Computed values

formula; space group; case; theory; remark; result; measured
La6WO12; R-3; -; r2SCANh; -; E_f -3.52 eV atom⁻¹; La6WO12 (phase not stated): formation enthalpy = -6412 kJ/mol
Ba2PtGa; R3m; -; r2SCAN+rVV10; -; "Bader volume averaged over Ba sites 46.7 Å3; Bader volume averaged over Pt sites 32.4 Å3; Bader volume averaged over Ga sites 23.5 Å3"; -
C4H14Br4N2Pb; P-1; (-111) facet, outermost layer Br, subsurface HBr, 4 H, H2Br, H, C, HBr, N and C2NH3, from the bulk band edges; DFT-HSE06; -; surface electron affinity χ 3.07 eV; -
Y4Ni2InSi4; C2/m; -; DFT-r2SCAN; -; "modulus of rigidity 68.2 GPa; Young's modulus (Y) 167 GPa; Poisson coefficient 0.22; density ρ 5.55 g/cm^3; bulk modulus of elasticity 100 GPa; universal anisotropy index A^U 0.31"; -
Ta2Co; I4/mcm; (211) facet, spin polarisation off; DFT-r2SCAN; -; work function Φ 4.42 eV; -
Bi3O2S3; I4/mmm; neutral O vacancy, O-rich; r2SCAN+rVV10; -; "formation energy of the unrelaxed defect 3.90 eV; change in net magnetisation 0.0 Bohr magnetons"; -
tetragonal V8N(100)/rhombohedral KNdTe2(10-11) interface; -; -; r2SCAN+rVV10 with HSE06 band edges; "this method failed a lab check: a barrier's change between two metals on one substrate; 4f levels left out"; "electron injection barrier 0.216 eV; hole injection barrier 1.37 eV"; -
Fe2AsO; Imma; -; DFT-PBEsol; -; E_f -0.13 eV atom⁻¹; -